{"formula": "NaAl(CO3)(OH)2", "sg": "Imma", "xc": "r²SCAN", "spontaneous polarisation [μC cm⁻²]": 0.0}
{"formula": "2H-zinc monosulfide", "xc": "r²SCAN", "spontaneous polarisation [μC cm⁻²]": 63.6, "upper bound on the polarization switching barrier [meV per atom]": 174, "upper limit on the depth of the polar energy well [meV per atom]": 174, "upper bound on the ideal switching field [MV/cm]": 36.0, "nonpolar reference energy per atom above the polar state [meV per atom]": 174}